Computed values

## trigonal NaLi₁₁P₄ [#156]
r²SCAN+rVV10, quasi-harmonic to first order results
(∂P/∂T)_V at 300 K (r2SCAN): 2.76 MPa/K
mode-averaged Grüneisen parameter at 300 K calculated with the r²SCAN functional: 1.23
average linear CTE at 300 K (r2SCAN): 24.7 ×10⁻⁶ K⁻¹